formula	space group	method	N(EF) including spin-orbit coupling [per eV per atom]
BaCu4Sb2	R-3m	DFT (r2SCAN)	0.34
Mo5Nb2Ta	I4/mmm	DFT (r2SCAN)	0.53
Pt4Pd8Y	I4/mmm	DFT (r2SCAN)	1.02
SnGeTe2	Pm	r²SCAN+rVV10	0.00
EuPbTeO6	P312	DFT (r2SCAN)	0.53
Pd9Cu2Sn	P4/mmm	DFT (r2SCAN)	0.84
PtMg11Sr	C2/m	DFT (r2SCAN)	0.54
La2IrPd3Al4	P-4m2	DFT (r2SCAN)	0.72
PaLa3K4S8	R-3m	r²SCAN+rVV10	0.45
Nb2Ta4Ge3C3	C2/c	DFT (r2SCAN)	0.31
Ga4IrSc5	P4/mmm	DFT (r2SCAN)	0.45
W2Ce2N5H	Amm2	DFT (r2SCAN)	0.62